Calculated properties

* Co2Ir2Ni [Cm, no. 8]: PBEsol+SOC (remark: another spin order may be lower) net magnetic moment 3.05 μB per formula unit
* Ca7Ta16PoO48 [I-42m, no. 121]: r²SCANh net magnetic moment 0.00 μB per formula unit
* AgGe3Te4 [Pm]: DFT (r2SCAN) net magnetic moment 0.00 μB per formula unit
* CaTaWC [C2/m, no. 12]: DFT (r2SCAN) net magnetic moment 0.02 μB per formula unit
* RbCaF3 [Pnma]: vdW-DF3-opt2 net magnetic moment 0.00 μB per formula unit
* BiAsSe3 [R3m, no. 160]: r²SCAN+D4 net magnetic moment 0.00 μB per formula unit
* Bi4W2TeO15 [C2/c, no. 15]: r²SCAN+U net magnetic moment 0.00 μB per formula unit
* ZrCo6Zn6 [Immm]: DFT (r2SCAN) net magnetic moment 9.46 μB per formula unit
* VTaTe4 [P2/m, no. 10]: DFT-PBEsol (remark: other calculations of this phase find no net moment) net magnetic moment 1.28 μB per formula unit
* RbMn4S8 [R-3m]: DFT (r2SCAN) (remark: the magnetic order is undecided) net magnetic moment 5.14 μB per formula unit
* Co2TiGa [P4/mmm, no. 123]: DFT (r2SCAN) net magnetic moment 1.01 μB per formula unit
* Bi2SeS2 [R-3m, no. 166]: hybrid DFT (HSE06) net magnetic moment 0.00 μB per formula unit
* Mg3Se2S [Cmc21, no. 36]: DFT (r2SCAN) net magnetic moment 0.00 μB per formula unit
* BiI2Br [Pnma, no. 62]: r²SCAN+D3 net magnetic moment 0.00 μB per formula unit
* cubic Laves phase HfCr2: DFT (r2SCAN) net magnetic moment 0.00 μB per formula unit
* NaNpMo2O8 [I-4, no. 82]: DFT (r2SCAN) net magnetic moment 0.00 μB per formula unit
* CuTaF8 [Immm, no. 71]: r²SCAN+rVV10 net magnetic moment 0.00 μB per formula unit
* antiperovskite Mn3ZnN [Pm-3m, no. 221]: DFT-PBEsol (remark: doubtful: two programs disagree under PBEsol; other calculations of this phase find no net moment) net magnetic moment 3.75 μB per formula unit
* MnRhPtGa [I-4m2, no. 119]: DFT (r2SCAN) net magnetic moment 0.00 μB per formula unit
* LiTl2TiCl6 [P-3m1, no. 164]: MS-PBEl (remark: another spin order may be lower) net magnetic moment 1.0 μB per formula unit
* Rb3Mn2VO6 [P-1, no. 2]: DFT (r2SCAN) net magnetic moment 0.00 μB per formula unit
* LiCo(CO3)2 [R-3, no. 148]: DFT (r2SCAN) net magnetic moment 0.00 μB per formula unit
* EuIn2Si2 [P4mm, no. 99]: DFT-PBEsol (remark: another spin order may be lower) net magnetic moment 6.87 μB per formula unit
* BeB4ON4 [R3m, no. 160]: DFT (r2SCAN) net magnetic moment 0.00 μB per formula unit
* Ca3Ni2O5 [Immm, no. 71]: DFT-PBEsol (remark: another spin order may be lower) net magnetic moment 0.63 μB per formula unit
* CoPt3 [Pm-3m]: r²SCAN+SOC net magnetic moment 3.20 μB per formula unit
* MnZn [Pm-3m]: DFT-PBE (remark: other calculations of this phase find no net moment) net magnetic moment 2.77 μB per formula unit
* Ta2RhZn [P4/nmm]: DFT (r2SCAN) net magnetic moment 0.00 μB per formula unit
* Sr3LaH9 [Pm-3m]: DFT (r2SCAN) net magnetic moment 0.00 μB per formula unit
* BaIrZn4 [Cmcm, no. 63]: DFT (r2SCAN) net magnetic moment 0.00 μB per formula unit
* NaLi2NpCl6 [R3]: r²SCAN+U net magnetic moment 4.0 μB per formula unit
* hafnium tritelluride [P21/m, no. 11]: optB86b-vdW net magnetic moment 0.00 μB per formula unit